Computed values

r2SCAN+rVV10 run on ordered GaSb0.75As0.25 (space group I-42m) finished: isochoric specific heat at 298 K = 0.262 J/(g K)
r2SCAN run on CaN2 (space group Cmcm) finished: net moment = 0.0 μB/atom
r2SCAN run on Ti2AlRuN4 (space group P-6m2) finished: density of states within about 0.2 eV of the Fermi level = 0.345 states/eV per atom
HSE06 with spin–orbit coupling run on barium yttrium iridium oxide (Ba3YIrO6) (space group R-3c), conduction electrons finished: Seebeck coefficient at 900 K (doping 1e+18 per cm³) = -764 μV/K, Seebeck coefficient at 900 K (doping 1e+19 per cm³) = -565 μV/K, Seebeck coefficient at 900 K (doping 1e+20 per cm³) = -368 μV/K, Seebeck coefficient at 900 K (doping 1e+21 per cm³) = -176 μV/K
r2SCAN run on CoMnGaCrN4 (space group Amm2) finished: volume = 10 Å³/atom
DD-RSH-CAM run on Sr2IrH5 (space group I4mm) finished: calculated band gap = 1.5 eV
r2SCAN run on strontium iron oxide (Sr2FeO3) (space group Immm) finished: net moment = 0.7 μB/atom
PET-MAD-S 1.6+D3(BJ) (machine-learned potential) run on MgTa2Se2S2 (space group Pnnm) finished: transverse speed of sound in a polycrystal = 2.626 km/s, elastic Debye temperature = 323.8 K
r2SCAN shifted to the HSE06 gap with spin–orbit coupling run on barium lanthanum protactinium oxide (Ba2LaPaO6) (space group P21/c) finished: refractive index at 589 nm (nearly perpendicular to the ab plane) = 1.95, refractive index at 589 nm (along b) = 1.96, refractive index at 589 nm (at 3° from a) = 1.97
r2SCAN+rVV10 run on zinc manganese indium sulfide (ZnMnIn4S8) (space group Cm), at 300 K finished: lattice thermal conductivity (a) = 1.6 W/(m K), lattice thermal conductivity (b) = 6.6 W/(m K), lattice thermal conductivity (c) = 6.4 W/(m K)
r2SCAN run on Ti-Ni-Ru-Rh compound TiNiRuRh (space group Pmmm) finished: mean Bader basin volume (Ti) = 8.8 Å³, mean Bader basin volume (Ni) = 11.8 Å³, mean Bader basin volume (Ru) = 15.9 Å³, mean Bader basin volume (Rh) = 16.1 Å³
r2SCAN run on La3SeO3 (space group R-3), point defect N_{O}, 4.17% N (remark: doubtful: the cells may be in different spin or electronic states, so their differences needn't come from the stated change) finished: calculated widest gap near the Fermi level = 1.511 eV, calculated gap between filled and empty levels = 0.241 eV
HSE06 run on sinoite (Si2N2O), V_{O}-V_{Si} (remark: the host may rearrange around v_Si(-2); v_Si can rearrange into a lower defect) finished: binding energy (positive if they attract) (Fermi level at mid-gap) = 2.97 eV
r2SCAN run on HfSnSSe3, point defect S_{Sn} (q = 0) in a sheet, 24-atom cell (remark: doubtful) finished: ionization energy = 6.3 eV
vdW-DF-cx run on Cu2ZnSnSeTe3 (space group Ama2) (remark: doubtful: it includes the strain energy of another functional's geometry) finished: energy of formation = -0.1 eV/atom
r2SCAN+U run on nickel titanium oxide (Ni2TiO4) (space group Fd-3m), at 600 K finished: frequency below which heat is carried (50%) = 75 cm-1, frequency below which heat is carried (90%) = 204 cm-1
r2SCAN run on silver chromium hafnium sulfide (AgCrHfS4) (space group Imma) finished: mean electron mass = 0.59 m_e
r2SCAN+rVV10 run on ordered Ba0.5Ca0.5S (space group R-3m) finished: rms displacement at 298 K (Ba, c) = 0.096 Å, rms displacement at 298 K (Ba, perpendicular to c) = 0.093 Å, rms displacement at 298 K (Ca, c) = 0.092 Å, rms displacement at 298 K (Ca, perpendicular to c) = 0.099 Å, rms displacement at 298 K (S, c) = 0.095 Å, rms displacement at 298 K (S, perpendicular to c) = 0.096 Å
r2SCAN run on Sc-Pd-Zn-In compound Sc4PdZn2In (space group R-3m) finished: states at the Fermi level = 0.58 per eV per atom
PBEsol run on barium lanthanum silver oxide (BaLaAgO4) (space group I4mm) finished: lowest optical phonon at the zone centre (negative if imaginary) = -49.38 cm⁻¹
PBEsol run on tantalum titanium carbide (TaTi2C3) (space group P-3m1), point defect P_{C} (next to 3 Ta and 3 Ti), 1 in 12 finished: substitution energy = 1.5 eV
HSE06 run on cobalt titanium vanadium oxide (CoTiV4O12) (space group C2) finished: electronic permittivity = 4.48, refractive index = 2.12, birefringence = 0.133, reflectance below the gap = 0.129, electronic polarisability = 31.2 Å³ per formula unit
r2SCAN run on Zr-Ru-Al compound Zr6RuAl2 (space group P-62m) finished: plasma frequency = 3.51 eV, rms Fermi velocity = 2.97 ×10⁵ m/s, resistivity times mean free path = 13.6 ×10⁻¹⁶ Ω m², lowest plasma frequency = 2.22 eV, highest plasma frequency = 5.21 eV, resistivity times mean free path along best axis = 7.25 ×10⁻¹⁶ Ω m²
HSE06 run on Ba2RuOF6 (space group Cc) finished: calculated least direct gap = 0.36 eV, calculated band gap with spin-orbit coupling = 0.68 eV, calculated least direct gap with spin-orbit coupling = 0.68 eV
r2SCAN run on Mg-Nb-Pd compound MgNb2Pd9 (space group P4/mmm) finished: shear modulus = 84.9 GPa, Young's modulus = 221 GPa, Poisson ratio = 0.30, density = 10.6 g/cm³, hydrostatic bulk modulus = 184 GPa, universal anisotropy index = 0.36
HSE03 run on NpBr3 (space group P63/m), +0.8% biaxial strain in the (0001) plane finished: calculated band gap = 3.0 eV
Meep, on r2SCAN+U with the gap of HSE06 run on Cu2Mg(PO4)2 (space group P21/c), gap: HSE06, wavelength: 248, period: 100, width: 30, height: 150 finished: wire-grid extinction ratio at 248 nm = 3.9 dB, wire-grid transmittance at 248 nm = 75 %
HSE06 run on Rb2O8IBr (space group I-4m2), on the lattice of Cs2O8IBr finished: calculated band gap = 4.7 eV
PBEsol run on Ru-Pt compound RuPt (space group P4/nmm) (remark: without LO-TO splitting) finished: top optical phonon = 239 cm-1
r2SCAN run on yttrium magnesium titanium sulfide (Y3Mg2TiS8) (space group R-3m), at 600 K finished: lattice thermal conductivity (a) = 3.4 W/(m K), lattice thermal conductivity (b) = 3.4 W/(m K), lattice thermal conductivity (c) = 3.3 W/(m K)
r2SCAN run on Er2CdS4 (space group Fd-3m), at 600 K finished: median free path (heat carriers) = 76 nm, median speed (heat carriers) = 2.0 km/s, median lifetime (heat carriers) = 35 ps
SCAN, Reuss's bound, as under hydrostatic pressure run on tetragonal GeO2 finished: bulk modulus = 237 GPa; vs expt.: bulk modulus = 258 GPa (rutile, K' assumed 7)